First-principles data

We ran r2SCAN+rVV10 on Cs3SbO3 (P213) (at T = 300 K) and found that its median mean free path of heat-carrying phonons is 18 nm, its median v_g of heat-carrying phonons is 1.4 km s⁻¹ and its median heat-carrier lifetime is 10 ps.
When KPr(SO4)2 (P-1) (at T = 300 K) is calculated with DFT (r2SCAN), the median mean free path of heat-carrying phonons is 10 nm, the median v_g of heat-carrying phonons is 2.4 km s⁻¹ and the median heat-carrier lifetime is 3.5 ps.
We ran DFT (r2SCAN) on CuScSnS4 (Imma) (at T = 600 K) and found that its median mean free path of heat-carrying phonons is 50 nm, its median v_g of heat-carrying phonons is 2.7 km s⁻¹ and its median heat-carrier lifetime is 14 ps.
We ran DFT (r2SCAN) on Ca2MgN2 (P21/c) (at 600 K) and found that its median mean free path of heat-carrying phonons is 24 nm, its median v_g of heat-carrying phonons is 4.2 km s⁻¹ and its median heat-carrier lifetime is 5.1 ps.
We ran DFT (r2SCAN) on BaZnBe2(BO3)2F2 (P-3) (at T = 600 K) and found that its median mean free path of heat-carrying phonons is 3.9 nm, its median v_g of heat-carrying phonons is 2.9 km s⁻¹ and its median heat-carrier lifetime is 1.9 ps.
When ZnBeS2 (Pmn21) (at 300 K) is calculated with DFT (r2SCAN), the median mean free path of heat-carrying phonons is 240 nm, the median v_g of heat-carrying phonons is 3.4 km s⁻¹ and the median heat-carrier lifetime is 60 ps.
When Sr2TeF2 (I4/mmm) (at T = 300 K) is calculated with DFT (r2SCAN), the median mean free path of heat-carrying phonons is 14 nm, the median v_g of heat-carrying phonons is 2.2 km s⁻¹ and the median heat-carrier lifetime is 6.5 ps.
We ran r2SCAN+U on Tm2Mn2O7 (Fd-3m) (at T = 300 K) and found that its median mean free path of heat-carrying phonons is 42 nm, its median v_g of heat-carrying phonons is 3.5 km s⁻¹ and its median heat-carrier lifetime is 9.8 ps.
When ZrOTe (P4/nmm) (at T = 600 K) is calculated with r2SCAN+rVV10, the median mean free path of heat-carrying phonons is 24 nm, the median v_g of heat-carrying phonons is 2.7 km s⁻¹ and the median heat-carrier lifetime is 7.8 ps.
When EuCrO4 (I41/amd) (at 600 K) is calculated with DFT (r2SCAN), the median mean free path of heat-carrying phonons is 19 nm, the median v_g of heat-carrying phonons is 2.9 km s⁻¹ and the median heat-carrier lifetime is 6.4 ps.
We ran DFT (r2SCAN) on AgMg2InS4 (Cm) (at T = 300 K) and found that its median mean free path of heat-carrying phonons is 7.2 nm, its median v_g of heat-carrying phonons is 1.9 km s⁻¹ and its median heat-carrier lifetime is 3.8 ps.
When Bi2PdO4 (P4/ncc) (at 300 K) is calculated with DFT (r2SCAN), the median mean free path of heat-carrying phonons is 58 nm, the median v_g of heat-carrying phonons is 1.6 km s⁻¹ and the median heat-carrier lifetime is 30 ps.